CdMgTeSe [R3m], Hᵢ, in the growth that favours it most | r2SCAN+rVV10 with HSE06 band edges | midgap formation energy: 1.88 eV
TlKSe [P2₁/m] | r2SCAN+rVV10 | theoretical energy gap: 1.7 eV
Ag₂RuLa₈C [P1̄] | r²SCAN | ΔH_f: -0.2 eV/atom
YMg₂CBi [P4/mmm] | r²SCAN | ΔH_f: -0.4 eV/atom
substitutional C on the Si site at the C49-TiSi₂(131)/Si(111) interface, 1.3×10¹⁴ per cm² | r²SCAN (remark: another sort of site lies lower; an idealized interface; this method failed its lab check) | electron injection barrier at the contact: 0.65 eV | hole Schottky barrier height: 0.13 eV
Cu₂MgLa₈ [C2/m] | r²SCAN | V_zz(Mg): -0.45 ×10²¹ V/m² | EFG asymmetry (Mg): 0.56 | magnitude of the Mg quadrupole coupling constant: 2.15 MHz | highest nuclear quadrupole resonance frequency of magnesium: 0.611 MHz | V_zz(Cu): -3.45 ×10²¹ V/m² | EFG asymmetry (Cu): 0.49
BaYbMgAs2 [Cmc21] | r2SCAN+rVV10 | avg. Bader charge (Ba): 1.30 e | avg. Bader charge (Yb): 1.35 e | avg. Bader charge (Mg): 1.55 e | avg. Bader charge (As): -2.10 e
Bi₃GaPd₁₂ [P4/mmm] | r²SCAN | bulk modulus K: 148 GPa
Cs2LiEuCl6 [Fm-3m] | r2SCAN+rVV10 | depth of the opposite-spin VBM below the overall VBM: 0.17 eV | width of the fully spin-polarized energy window above the CBM: 4.07 eV
rock-salt PbSe [Fm-3m], -2.4% uniaxial strain along [111] | LDA | softest optical mode frequency at q = 0 (negative if unstable): 56.73 1/cm
In₂Mg₂NaBa [P3̄m1] | GGA-PBEsol | softest optical mode frequency at q = 0 (negative if unstable): 56.41 1/cm | ρ_ph(300 K) in the ab plane: 46.15 μΩ cm | phonon contribution to the c-axis resistivity at room temperature: 101.0 μΩ cm | e-ph coupling constant: 0.651 | 300 K electron mean free path: 3.749 nm
IrNi₂Co₉ [P6̄2m] | GGA-PBEsol | net magnetic moment μ: 1.4 Bohr magnetons per atom